Compound	Symmetry	Functional	Result
Zn7Al	I4/mmm	r2SCAN	mean Bader basin volume V_Bader of Zn 14.9 Å3; mean Bader basin volume V_Bader of Al 12.6 Å3
Al1 Ru3 Ti2	P4/mmm, #123	r2SCAN	mean Bader basin volume V_Bader of Ti 8.9 Å3; mean Bader basin volume V_Bader of Ru 20.2 Å3; mean Bader basin volume V_Bader of Al 5.7 Å3
Ba1 Cu1 La1 S1 Se1 Te1	Pnma, #62	r2SCAN+rVV10	mean Bader basin volume V_Bader of Ba 26.1 Å3; mean Bader basin volume V_Bader of La 22.2 Å3; mean Bader basin volume V_Bader of Cu 14.9 Å3; mean Bader basin volume V_Bader of Te 38.9 Å3; mean Bader basin volume V_Bader of Se 31.6 Å3; mean Bader basin volume V_Bader of S 27.8 Å3
ordered K0.5Li0.5YTe2	Cmcm, #63	r2SCAN+rVV10	mean Bader basin volume V_Bader of K 21.9 Å3; mean Bader basin volume V_Bader of Li 3.6 Å3; mean Bader basin volume V_Bader of Y 16.7 Å3; mean Bader basin volume V_Bader of Te 48.9 Å3
Pt2 Sc1 Zn2	P21/m, #11	r2SCAN	mean Bader basin volume V_Bader of Sc 9.7 Å3; mean Bader basin volume V_Bader of Pt 21.3 Å3; mean Bader basin volume V_Bader of Zn 12.6 Å3
Ga1 Pt1 Ru1 Ti1	I-4m2, #119	r2SCAN	mean Bader basin volume V_Bader of Ti 8.9 Å3; mean Bader basin volume V_Bader of Ru 17.2 Å3; mean Bader basin volume V_Bader of Pt 19.8 Å3; mean Bader basin volume V_Bader of Ga 11.7 Å3
alpha-Bi(SeO3)Cl	-	r2SCAN	mean Bader basin volume V_Bader of Bi 19.4 Å3; mean Bader basin volume V_Bader of Se 16.2 Å3; mean Bader basin volume V_Bader of Cl 30.5 Å3; mean Bader basin volume V_Bader of O 15.3 Å3
Fr2Li2P2S6	C2/m	r2SCAN+rVV10	mean Bader basin volume V_Bader of Fr 43.5 Å3; mean Bader basin volume V_Bader of Li 3.9 Å3; mean Bader basin volume V_Bader of P 11.2 Å3; mean Bader basin volume V_Bader of S 35.7 Å3
Au1 Po1 Rb3	P63/m, #176	r2SCAN+rVV10	mean Bader basin volume V_Bader of Rb 33.7 Å3; mean Bader basin volume V_Bader of Au 41.3 Å3; mean Bader basin volume V_Bader of Po 73.0 Å3
Ag1 In1 La1 Sc1	F-43m, #216	r2SCAN	mean Bader basin volume V_Bader of La 23.6 Å3; mean Bader basin volume V_Bader of Sc 14.8 Å3; mean Bader basin volume V_Bader of Ag 29.4 Å3; mean Bader basin volume V_Bader of In 35.2 Å3
F6 Ir1 Na2	P42/mnm, #136	r2SCAN	mean Bader basin volume V_Bader of Na 8.2 Å3; mean Bader basin volume V_Bader of Ir 12.3 Å3; mean Bader basin volume V_Bader of F 16.0 Å3
AgAl2	Pmmn	r2SCAN	mean Bader basin volume V_Bader of Ag 19.8 Å3; mean Bader basin volume V_Bader of Al 14.5 Å3